r2SCAN meta-GGA predicts that hexagonal Mg₄NiPtIn₂ (space group P6̄m2) has a reflectivity (450 nm) of 55 %, a reflectivity (550 nm) of 59 %, a reflectivity (633 nm) of 57 % and a reflectivity (650 nm) of 56 %.
GGA-PBEsol predicts that cubic Cs₂LiAlH₆ (space group Fm3̄m) (remark: without LO-TO splitting) has a highest phonon wavenumber at q = 0 (without LO–TO splitting) of 1339 1/cm.
derived from the RPA on the volume (on r²SCAN's orbitals) gives rhombohedral LiSnS₂ (space group R3̄m) a ρ_RPA of 4.19 g/cm^3.
EAM (force field) predicts that Ti2Ni (space group I4/mmm) (remark: without LO-TO splitting) has a highest phonon wavenumber at q = 0 (without LO–TO splitting) of 272 1/cm.
r²SCAN and r²SCAN+rVV10 predicts that rhombohedral AgScTe₂ (space group R3m) (remark: signs depend on the cell's orientation) has a clamped-ion electro-optic coefficient r33 of 1.54 pm/V, a clamped-ion electro-optic coefficient r22 of -0.45 pm/V, a clamped-ion electro-optic coefficient r13 of 0.54 pm/V and a clamped-ion electro-optic coefficient r51 of 0.60 pm/V.
r²SCAN with spin–orbit coupling gives conduction-band electrons in orthorhombic InTaO₄ (space group Cmmm) a maximum PF/τ at 300 K with a Seebeck coefficient of at least 100 μV/K in magnitude of 3.9 ×10¹⁰ W/(m K² s) and a maximum PF/τ at 600 K with a Seebeck coefficient of at least 100 μV/K in magnitude of 14 ×10¹⁰ W/(m K² s).
r²SCAN+rVV10 shifted to the HSE06 gap gives triclinic K₄PdP₂S₈ (space group P1̄) a photon energy hν at the 1 per micron onset of direct absorption of 2.98 eV, a theoretical E_onset − E_g of 0.15 eV, a photon energy hν at the 10 per micron onset of direct absorption of 3.93 eV, a direct absorption coefficient at 589 nm of 0.00 per μm and a theoretical maximum power conversion efficiency of a 0.5 μm thick solar cell from direct absorption of 4.4 %.
r2SCAN meta-GGA gives Fe substituting for Ni (site 1 of 2) in Cs4CdNi3F12 (space group R-3m) (1 in 6) a unit-cell edge length a of 6.205 Å, a c-axis length of 30.09 Å, a mean dopant-site bond length (CN = 6) of 2.049 Å and a volumetric strain based on volume per atom of 0.570 %.